compound	space group	functional	result
C₁₅H₁₃ClN₂O₃	P1̄, no. 2	r²SCAN+rVV10	unit cell volume (68 atoms) 655.5 Å³; volume per atom 9.640 Å³
AlSe	Fm-3m	DFT-r2SCAN	unit cell volume (Z = 4) 160.9 Å³
V-Al compound V₃Al	P6₃/mmc, no. 194	HISS	unit cell volume (8 atoms) 109.2 Å³; volume per atom 13.65 Å³
Sr-Ga compound Sr₃Ga₄	Cmcm, no. 63	DFT-r2SCAN	unit cell volume 768.6 Å³; number of atoms in the cell 28